| crystal | symmetry | method | rigidity modulus [GPa] | Young's modulus E [GPa] | Poisson's ratio | volumetric mass density [g/cm3] | B [GPa] | universal anisotropic index |
|---|---|---|---|---|---|---|---|---|
| Sr4Pd3Au | Pmm2 | r²SCAN | 20.5 | 53.2 | 0.29 | 6.48 | 43.0 | 0.33 |